Simulation summary

With HSE06 with spin–orbit coupling, we obtain for SbAsTeSe2 [R3m] a relaxation-time-normalized electrical conductivity of the undoped crystal parallel to the a axis at 300 K of 0.0016 ×10¹⁸ per Ω m s, a relaxation-time-normalized electrical conductivity of the undoped crystal parallel to the a axis at 600 K of 0.13 ×10¹⁸ per Ω m s, a relaxation-time-normalized electrical conductivity of the undoped crystal parallel to the a axis at 900 K of 0.86 ×10¹⁸ per Ω m s, a σ<sub>c</sub>/τ (undoped, 300 K) of 0.00083 ×10¹⁸ per Ω m s, a σ<sub>c</sub>/τ (undoped, 600 K) of 0.055 ×10¹⁸ per Ω m s and a σ<sub>c</sub>/τ (undoped, 900 K) of 0.34 ×10¹⁸ per Ω m s. Calculations on triclinic Ba<sub>2</sub>BiO<sub>4</sub> [P1, triclinic] with r2SCAN with spin–orbit coupling (remark: The undoped crystal's own electrons and holes change the coefficient by 10 μV/K or more up to 10¹⁹ per cm³ at 300 K, up to 10²⁰ at 600 K and up to 10²⁰ at 900 K, and the second set's often at heavier doping and lower temperature too. Those values, of which some even have their sign reversed, hang on the gap, and on giving electrons and holes the same relaxation time. r2SCAN usually makes a gap too narrow. HSE06 gives these bands a gap of 0.59 eV) yield a 300 K conductivity-to-relaxation-time ratio (undoped) of 0.075 ×10¹⁸ per Ω m s, a 600 K conductivity-to-relaxation-time ratio (undoped) of 1.4 ×10¹⁸ per Ω m s and a 900 K conductivity-to-relaxation-time ratio (undoped) of 4.5 ×10¹⁸ per Ω m s. Calculations on orthorhombic Se (selenium) [C222<sub>1</sub>, orthorhombic] with r2SCAN with spin–orbit coupling yield a 900 K conductivity-to-relaxation-time ratio (undoped) of 0.0022 ×10¹⁸ per Ω m s. With r2SCAN with spin–orbit coupling, we obtain for orthorhombic inverse perovskite Ca<sub>3</sub>GeO [Pnma, orthorhombic] (remark: The undoped crystal's own electrons and holes change the coefficient by 10 μV/K or more up to 10¹⁸ per cm³ at 600 K and up to 10¹⁹ at 900 K, and the second set's often at heavier doping and lower temperature too. Those values hang on the gap, and on giving electrons and holes the same relaxation time. r2SCAN usually makes a gap too narrow. HSE06 gives these bands a gap of 0.65 eV) a 600 K conductivity-to-relaxation-time ratio (undoped) of 0.094 ×10¹⁸ per Ω m s and a 900 K conductivity-to-relaxation-time ratio (undoped) of 0.62 ×10¹⁸ per Ω m s. With HSE06 with spin–orbit coupling, we obtain for trigonal AgScSe<sub>2</sub> [P-3m1, trigonal] a 900 K conductivity-to-relaxation-time ratio (undoped) of 0.0015 ×10¹⁸ per Ω m s. With r2SCAN with spin–orbit coupling, we obtain for K2CuAs [Cmcm] (remark: The undoped crystal's own electrons and holes change the coefficient by 10 μV/K or more up to 10¹⁸ per cm³ at 900 K, and the second set's often at heavier doping and lower temperature too. Those values hang on the gap, and on giving electrons and holes the same relaxation time. r2SCAN usually makes a gap too narrow. HSE06 gives these bands a gap of 1.87 eV) a relaxation-time-normalized electrical conductivity of the undoped crystal parallel to the a axis at 900 K of 0.0012 ×10¹⁸ per Ω m s, an intrinsic b-axis conductivity per unit relaxation time (σ<sub>b</sub>/τ) at T = 900 K of 0.0013 ×10¹⁸ per Ω m s and a σ<sub>c</sub>/τ (undoped, 900 K) of 0.0051 ×10¹⁸ per Ω m s. Calculations on orthorhombic SrCaZnP<sub>2</sub> [Cmc2<sub>1</sub>, orthorhombic] with HSE06 with spin–orbit coupling yield a 600 K conductivity-to-relaxation-time ratio (undoped) of 0.00040 ×10¹⁸ per Ω m s and a 900 K conductivity-to-relaxation-time ratio (undoped) of 0.016 ×10¹⁸ per Ω m s. Calculations on orthorhombic Hg<sub>2</sub>CdSe<sub>2</sub>S [Cmc2<sub>1</sub>, orthorhombic] with r2SCAN with spin–orbit coupling (remark: The undoped crystal's own electrons and holes change the coefficient by 10 μV/K or more up to 10¹⁹ per cm³ at 300 K, up to 10¹⁹ at 600 K and up to 10²⁰ at 900 K, and the second set's often at heavier doping and lower temperature too. Those values, of which some even have their sign reversed, hang on the gap, and on giving electrons and holes the same relaxation time. r2SCAN usually makes a gap too narrow. HSE06 gives these bands a gap of 0.54 eV) yield a relaxation-time-normalized electrical conductivity of the undoped crystal parallel to the a axis at 300 K of 0.20 ×10¹⁸ per Ω m s, a relaxation-time-normalized electrical conductivity of the undoped crystal parallel to the a axis at 600 K of 0.89 ×10¹⁸ per Ω m s, a relaxation-time-normalized electrical conductivity of the undoped crystal parallel to the a axis at 900 K of 1.9 ×10¹⁸ per Ω m s, an intrinsic b-axis conductivity per unit relaxation time (σ<sub>b</sub>/τ) at T = 300 K of 0.19 ×10¹⁸ per Ω m s, an intrinsic b-axis conductivity per unit relaxation time (σ<sub>b</sub>/τ) at T = 600 K of 0.84 ×10¹⁸ per Ω m s and an intrinsic b-axis conductivity per unit relaxation time (σ<sub>b</sub>/τ) at T = 900 K of 1.8 ×10¹⁸ per Ω m s.